- trigonal N₃Nb₂V (space group P-3m1): DFT-PBEsol crystal density 7.81 g/cc, E_hull (compound itself excluded from the hull) 75 meV per atom, D(EF) 0.35 per eV per atom
- orthorhombic AlIr₆Sc₅ (space group Immm): DFT-r2SCAN crystal density 12.14 g/cc, mean nearest-neighbor separation 2.719 Å, cell parameter a 4.492 Å, b-axis lattice constant 6.341 Å, lattice parameter c 13.49 Å, average distance from the Sc site to its first coordination shell 2.888 Å
- hexagonal CuGa₂PdTi₂ (space group P-6m2): DFT-r2SCAN crystal density 7.596 g/cc, mean nearest-neighbor separation 2.576 Å, cell parameter a 4.306 Å, lattice parameter c 5.516 Å, Cu-site bond length averaged over the 11 nearest neighbours 2.730 Å
- monoclinic La₂O₉W₂ (space group P2₁/c): DFT-r2SCAN crystal density 7.58 g/cc, E_hull (compound itself excluded from the hull) -28 meV per atom, energy of cohesion 6.83 eV per atom
- tetragonal Al₄Co₅Ge (space group P4/mmm): DFT-PBEsol crystal density 6.947 g/cc, mean nearest-neighbor separation 2.440 Å, cell parameter a 2.833 Å, lattice parameter c 14.16 Å, Ge-site bond length averaged over the 8 nearest neighbours 2.426 Å
- AlSb2Te2Cl4 (space group P-1): r2SCAN+rVV10 crystal density 4.02 g/cc, E_hull (compound itself excluded from the hull) -2 meV per atom, energy of cohesion 3.21 eV per atom
- InSbSe (space group P-3m1): r2SCAN+rVV10 crystal density 5.54 g/cc, E_hull (compound itself excluded from the hull) 27 meV per atom, energy of cohesion 3.12 eV per atom
- hexagonal Al₃C₅Hf₃ (space group P6₃/mmc): DFT-r2SCAN crystal density 8.60 g/cc, E_hull (compound itself excluded from the hull) -4 meV per atom, energy of cohesion 6.89 eV per atom, D(EF) 0.07 per eV per atom
- melt-quenched amorphous SiO₂-La₂O₃ (molar ratio 85.1:14.9): a learned potential density (d) 3.324 g/cc, number density of atoms 66.204 atoms/nm³, mean cation coordination number 4.724
- Mg2NiIr5B2 (space group P4/mbm): DFT-r2SCAN crystal density 14.3 g/cc
- orthorhombic Rh₃SiTa (space group Pnma): DFT-r2SCAN crystal density 11.78 g/cc, E_hull (compound itself excluded from the hull) 197 meV per atom, energy of cohesion 6.36 eV per atom, D(EF) 0.53 per eV per atom
- monoclinic BaO₆W₂ (space group C2/m): r2SCAN+U crystal density 7.08 g/cc, E_hull (compound itself excluded from the hull) 68 meV per atom